| Crystal | Space group | Case | Theory | Remark | Result | measured |
|---|---|---|---|---|---|---|
| calcium gallium nitride (Ca3Ga2N4) | C2/c, no. 15 | gallium antisite on the calcium site, site 4e at 0 0.1 0.25 | r2SCAN with HSE06 band edges | - | spectral width of the emission at T = 300 K (h⁺ capture, initial q = 0) 0.54 eV | - |
| Hf2Zr2Co2In5 | P2/m | - | DFT (r2SCAN) | - | D(E_F) with spin-orbit interaction 0.31 per eV per atom | - |
| Ca3Mg4Au4 | Immm | - | DFT (r2SCAN) | metallic, and in good metals electrons carry most of the heat | B/G 2.69; longitudinal elastic wave velocity (v_l) 3.59 km s⁻¹; v_t 1.79 km s⁻¹; mean sound velocity v_m 2.01 km s⁻¹; Debye temperature 210 K; minimum phonon thermal conductivity 0.49 W m-1 K-1 | - |
| Na5Nd4Si4O16F | I-4 | - | DFT (r2SCAN) | signs depend on the cell's orientation | piezoelectric charge coefficient d14 -0.8 pC/N; piezoelectric charge coefficient d15 -0.6 pC/N; piezoelectric charge coefficient d31 -0.3 pC/N; piezoelectric charge coefficient d36 -7.0 pC/N | - |
| cesium gold fluoride (Cs5Au3F) | I4/mcm, no. 140 | - | DFT (r2SCAN) | - | D(E_F) with spin-orbit interaction 0.57 per eV per atom | - |
| Sr2(O2)Br3 | C2/m, no. 12 | - | r2SCAN+rVV10 | - | E above hull 55 meV atom⁻¹; E_coh 4.00 eV atom⁻¹; ρ_calc 4.00 g cm⁻³ | - |
| α-Zr | P63/mmc | - | DFT (r2SCAN) | - | incompressibility 95 GPa | bulk modulus 89 GPa |
| Ni3(AsO4)2 | P-1, no. 2 | at 300 K | r2SCAN+U | - | frequency at which the normalised accumulated lattice thermal conductivity for 100 nm crystallites reaches 50% 101 cm-1; frequency at which the normalised accumulated lattice thermal conductivity for 100 nm crystallites reaches 90% 236 cm-1 | - |
| barium gold germanide (BaAuGe2) | Cmcm, no. 63 | - | DFT (r2SCAN) | - | stiffness matrix element C11 145 GPa; stiffness matrix element C12 18.6 GPa; stiffness matrix element C13 47.4 GPa; stiffness matrix element C22 66.9 GPa; stiffness matrix element C23 30.3 GPa; stiffness matrix element C33 89.5 GPa | - |
| InAsSe3 | Fdd2, no. 43 | - | r2SCAN+rVV10 | - | ΔH_f -0.41 eV atom⁻¹ | - |
| TaFe3 | Fm-3m | - | DFT (r2SCAN) | - | CIELAB lightness L* 79; CIELAB a* 0.00; b* coordinate in CIELAB colour space 5; C* value in CIELAB color space 5 | - |
| ZnMoO4 | P-1 | - | hybrid DFT (HSE06) | - | unit-cell parameter a 6.983 Å; b lattice parameter 8.393 Å; lattice parameter c 9.789 Å; α 97.33 deg; beta 106.63 deg; lattice angle γ 101.93 deg | - |
| tantalum niobium oxide (TaNb2O5) | P1, no. 1 | - | DFT (r2SCAN) | - | volume per atom 12.9 Å³ per atom | - |
| TaTeSe | P3m1, no. 156 | - | r2SCAN+rVV10 | - | D(E_F) with spin-orbit interaction 0.63 per eV per atom | - |
| C12H18O2 | P-1, no. 2 | - | r2SCAN+rVV10 shifted to the HSE06 gap | - | direct absorption onset at α = 1 μm⁻¹ 6.80 eV; computed absorption onset energy minus bandgap 2.03 eV; direct absorption onset at α = 10 μm⁻¹ 7.10 eV; α_dir(589 nm) 0.00 per μm; maximum theoretical PV efficiency for a 0.5-micrometer-thick absorber (direct absorption only) 0.0 % | - |
| C6H8N2O4 | P21/c, no. 14 | - | r2SCAN+rVV10 | - | hole effective mass at 21 degrees from the crystallographic a direction 3.7 m_0; hole effective mass along a direction 11° from [101] 4.0 m_0; b-axis hole effective mass 19 m_0 | - |
| Ge5As2Te8 | P-3m1, no. 164 | - | r2SCAN+rVV10 | - | D(E_F) with spin-orbit interaction 0.006 per eV per atom | - |
| MnW7Si16O48 | C2 | - | r2SCAN+U | - | ΔH_f -2.67 eV atom⁻¹ | - |
| lithium lead plutonium bromide (LiPbPuBr6) | P-31c, no. 163 | - | r2SCAN+U | - | volume per atom 32.8 Å³ per atom | - |
| intermetallic LiLaNiSn | F-43m, no. 216 | - | DFT (r2SCAN) | - | computed energy band gap 0.53 eV | - |
| As2P | C2/m, no. 12 | free carriers (electrons) | HSE06 + SOC | - | Seebeck coefficient (1e+18 cm⁻³ doping, 300 K) -453 μV K⁻¹; Seebeck coefficient (1e+19 cm⁻³ doping, 300 K) -275 μV K⁻¹; Seebeck coefficient (1e+20 cm⁻³ doping, 300 K) -133 μV K⁻¹; Seebeck coefficient (1e+21 cm⁻³ doping, 300 K) -39 μV K⁻¹ | - |
| barium palladium oxide (BaPdO3) | P63cm, no. 185 | - | DFT (r2SCAN) | - | Ba-site V_zz 8.89 ×10²¹ V/m²; Ba-site field-gradient asymmetry parameter 0.06; Ba NQCC (absolute value) 50.7 MHz; frequency of the uppermost Ba NQR line 25.4 MHz | - |
| calcium tin oxide (Ca2SnO4) | Pbam, no. 55 | - | r2SCAN with the gap of HSE06, with independent particles | - | imaginary part of the film's refractive index at 193 nm 0.25; refractive index n of the film at 193 nm 2.24 | - |
| barium platinum sulfide (BaPtS2) | Cmcm, no. 63 | - | r2SCAN+rVV10 | - | S NQCC (absolute value) 22.9 MHz; frequency of the uppermost S NQR line 11.5 MHz | - |